Computed values

A7 P (R-3m) was studied in r²SCAN+D3(BJ), where its conventional cell volume (hexagonal axes, 6 atoms) equals 92.67 Å³.

Within HSE06, ZrNi2Al (P63/mmc) is found to have a conventional cell volume of 115.3 Å³ and a number of atoms in the cell of 8.

wurtzite MgSe (P6_3mc) was studied in r²SCAN+rVV10, where its conventional cell volume (Z = 2) equals 104.1 Å³.

Within PBE, tetragonal ZrMnAuIn intermetallic (P4mm) is found to have a conventional cell volume (Z = 1) of 76.73 Å³.

GaGeSb (R-3m) was studied in PBEsol, where its conventional cell volume (hexagonal axes) equals 480.4 Å³ and its number of formula units Z equals 6.

trigonal Cs3As5O9 (P31m) was studied in SevenNet-l3i5 (machine-learned potential), where its conventional cell volume (17 atoms) equals 413.1 Å³.

tetragonal lithium strontium oxide (LiSrO) (P4/nmm) was studied in r2SCAN, where its conventional cell volume equals 218.2 Å³ and its number of formula units Z equals 4.

B1 HoN was studied in r²SCANh, where its conventional cell volume (Z = 4) equals 113.8 Å³.

orthorhombic cobalt boride (CoB) (Pnma) was studied in rVV10, where its conventional cell volume (Z = 4) equals 62.53 Å³.

La8Sb3PTe4 (R-3m) was studied in r²SCAN+rVV10, where its conventional cell volume (hexagonal axes, 48 atoms) equals 1604 Å³ and its volume per atom equals 33.42 Å³.

Mn3NiN (Pm-3m) was studied in SevenNet-l3i5 (machine-learned potential), where its conventional cell volume (Z = 1) equals 56.48 Å³ and its volume per atom equals 11.30 Å³.

Within PBEsol, trigonal ZrSiC2 (P3m1) is found to have a conventional cell volume (8 atoms) of 105.3 Å³.

hexagonal barium germanide (BaGe2) (P6/mmm) was studied in MACE-MPA-0 (machine-learned potential), where its conventional cell volume (Z = 1) equals 88.38 Å³ and its volume per atom equals 29.46 Å³.

Within PET-OMat-S (machine-learned potential), trigonal Sn3CGe2 (P3m1) is found to have a conventional cell volume of 151.9 Å³ and a number of atoms in the cell of 6.

Within PBE, orthorhombic thulium nickel boride (Tm2Ni5B4) (Fmmm) is found to have a conventional cell volume of 502.5 Å³ and a number of formula units Z of 4.

Within LDA, cubic Zn4P6N12O (I-43m) is found to have a conventional cell volume (Z = 2) of 504.8 Å³.

Within PET-MAD-S 1.6 (machine-learned potential), La2Au2GePb (P3m1) is found to have a conventional cell volume (6 atoms) of 154.6 Å³ and a volume per atom of 25.77 Å³.

monoclinic Ga2PSb (Cm) was studied in PBEsol, where its conventional cell volume equals 387.0 Å³ and its number of formula units Z equals 4.

Within PBE, hexagonal Pd6SiGe2 (P-6) is found to have a conventional cell volume of 136.7 Å³, a number of formula units Z of 1 and a volume per atom of 15.19 Å³.

Within PBEsol, trigonal cobalt nickel tungsten phosphide (CoNiW2P4) (P-3m1) is found to have a conventional cell volume of 104.1 Å³, a number of atoms in the cell of 8 and a volume per atom of 13.01 Å³.

monoclinic copper ruthenium chloride (Cu2RuCl5) (Cm) was studied in revTPSS, where its conventional cell volume equals 335.7 Å³ and its number of formula units Z equals 2.

cubic InAlBi2 intermetallic (F-43m) was studied in MACE-MPA-0+D3(BJ) (machine-learned potential), where its conventional cell volume equals 2221 Å³ and its number of formula units Z equals 16.

tetragonal Hf2Pd intermetallic (I4/mcm) was studied in PBE, where its conventional cell volume (12 atoms) equals 238.3 Å³ and its volume per atom equals 19.86 Å³.

Within r2SCAN, Ni20Al3B6 (Fm-3m) is found to have a conventional cell volume of 1118 Å³ and a number of formula units Z of 4.